DFT results

We ran HSE06 on delafossite CuInO2 (space group R-3m) and found that its CBM effective mass is 0.46 m0.
We ran r2SCAN+rVV10 on C8H5ClN4 (space group No. 2) and found that its CBM effective mass is 4.20 m0.
When shortite Na2Ca2(CO3)3 is calculated with r2SCAN, the CBM effective mass is 0.77 m0.
We ran GFN1-xTB (tight binding) on Ag2HgBr2I2 (space group No. 1) and found that its CBM effective mass is 0.42 m0.
We ran MGGAC on C14H8S2 (space group No. 14) and found that its CBM effective mass is 2.02 m0.
We ran r2SCAN+rVV10 on Cs4PbGe3Cl12 (space group Im-3m) and found that its CBM effective mass is 0.32 m0.
We ran r2SCAN+rVV10 on BaPb2(BO3)2 (space group P-3) and found that its CBM effective mass is 1.10 m0.
When RbKPb2S3 (space group Cm) is calculated with HISS, the CBM effective mass is 0.72 m0.
When AlB4P4Sb (space group I-4) is calculated with MS0, the CBM effective mass is 0.34 m0.
We ran HSE06 on KBa2O6I (space group No. 225) and found that its CBM effective mass is 0.47 m0.
When AgGa(SO4)2 (space group No. 12) is calculated with r2SCAN, the CBM effective mass is 0.49 m0.
When C12H14N2O2S4 (space group P21/c) is calculated with r2SCAN+rVV10, the CBM effective mass is 2.10 m0.
When Mg2Cd2S3Se (space group No. 8) is calculated with TASK, the CBM effective mass is 0.28 m0.
When MgAl2SiO6 (space group No. 164) is calculated with rev-vdW-DF2, the CBM effective mass is 0.46 m0.
When AuPuI6 (space group P-1) is calculated with r2SCAN+rVV10, the CBM effective mass is 0.70 m0.
When TiSSe4O12 (space group No. 2) is calculated with r2SCAN (remark: doubtful), the CBM effective mass is 1.23 m0.
We ran PBEsol on FeSbTe (space group No. 14) (remark: doubtful) and found that its CBM effective mass is 1.74 m0.
When AlTiO3 (space group No. 1) is calculated with r2SCAN+U, the CBM effective mass is 3.80 m0.
When Mg6ZnO7 (space group No. 71) is calculated with PBEsol, the CBM effective mass is 0.35 m0.
We ran HSE06 on double perovskite Sr2NiReO6 and found that its CBM effective mass is 2.60 m0.
When KCeTeBr2 (space group No. 63) is calculated with r2SCAN+rVV10, the CBM effective mass is 0.55 m0.
When Cs2RbInI4 (space group No. 10) is calculated with r2SCAN+rVV10 (remark: doubtful), the CBM effective mass is 0.55 m0.
When Al7Sb5As2 (space group No. 160) (+2% isotropic strain within the (0001) plane) is calculated with PBEsol, the CBM effective mass is 0.18 m0.
We ran LDA (VWN) on BeO (space group No. 136) (-3% uniaxial deformation along [100]) and found that its CBM effective mass is 0.62 m0.